In3GaO6 (Ia-3), Ga vacancy by HSE06 (remark: further charges may be stable) → transition level above valence band (+2/+1) 0.60 eV, transition level below conduction band (+2/+1) 2.15 eV, transition level above valence band (+1/0) 1.37 eV, transition level below conduction band (+1/0) 1.38 eV, transition level above valence band (0/-3) 1.64 eV, transition level below conduction band (0/-3) 1.11 eV
wurtzite CdSe (P63mc), interstitial Cd by DD-RSH-CAM (remark: further charges may be stable) → transition level above valence band (+2/+1) 1.83 eV, transition level below conduction band (+2/+1) 0.28 eV, transition level above valence band (+1/0) 2.10 eV, transition level below conduction band (+1/0) 0.00 eV
Na2CaP2S6·8H2O (C2/c), fluorine dopant on an oxygen site (F_O) by DD-RSH-CAM → transition level above valence band (+1/-1) 3.25 eV, transition level below conduction band (+1/-1) 2.76 eV
orthorhombic Mo3Al2O12, fluorine dopant on an oxygen site (F_O), on the 8d position, fractional coordinates 0.24, 0.18, 0.49 by HSE06 → transition level above valence band (+1/0) 3.59 eV, transition level below conduction band (+1/0) 1.69 eV
ScBiS3 (P2_1/m), nitrogen dopant on a sulfur site (N_S), Wyckoff 2e, x = 0.52, y = 0.25, z = 0.36 by HSE06 → transition level above valence band (+2/+1) 0.01 eV, transition level below conduction band (+2/+1) 1.81 eV, transition level above valence band (+1/-1) 0.46 eV, transition level below conduction band (+1/-1) 1.36 eV
CuLiCO3 (P2_1/c), copper monovacancy (V_Cu) by r2SCAN with HSE06 band edges (remark: further charges may be stable) → transition level above valence band (0/-1) 1.01 eV, transition level below conduction band (0/-1) 2.55 eV
4H-SiC (P6_3mc), oxygen–beryllium defect pair (O_i–Be_Si) by HSE06 (remark: Be_Si–O_i can rearrange into a lower defect) → transition level above valence band (0/-1) 1.38 eV, transition level below conduction band (0/-1) 1.76 eV, transition level above valence band (-1/-2) 1.84 eV, transition level below conduction band (-1/-2) 1.30 eV
Ruddlesden–Popper Ti2Sr3O7 (I4/mmm), lanthanum dopant on a strontium site (La_Sr), Wyckoff 4e, x = 0, y = 0, z = 0.18 by HSE06 → transition level above valence band (+1/0) 3.46 eV, transition level below conduction band (+1/0) 0.00 eV
Nb2Ba4TeO12 (R3m), nitrogen dopant on an oxygen site (N_O), Wyckoff site 9b, x = 0.17, y = 0.83, z = 0.33 by HSE06 → transition level above valence band (+3/+2) 0.21 eV, transition level below conduction band (+3/+2) 4.22 eV, transition level above valence band (+2/0) 1.33 eV, transition level below conduction band (+2/0) 3.10 eV, transition level above valence band (0/-1) 1.52 eV, transition level below conduction band (0/-1) 2.91 eV
amorphous WO3, interstitial Na, mean over sites by HSE06 (remark: this method failed its lab check; a learned potential made the glass; the carrier often lies away from the defect) → transition level above valence band (+1/0) 3.33 eV, transition level below conduction band (+1/0) 0.44 eV
Au3ScO6 (P-1), C on O's site, site 2i at 0.18 0.14 0.65 by HSE06 (remark: further charges may be stable) → transition level above valence band (0/-1) 1.52 eV, transition level below conduction band (0/-1) 1.02 eV, transition level above valence band (-1/-2) 2.10 eV, transition level below conduction band (-1/-2) 0.43 eV
SnS2 (R-3m), antimony dopant on a tin site (Sb_Sn), at (0, 0, 0), Wyckoff 3a by HSE06 → transition level above valence band (+1/0) 1.43 eV, transition level below conduction band (+1/0) 0.84 eV, transition level above valence band (0/-1) 1.93 eV, transition level below conduction band (0/-1) 0.34 eV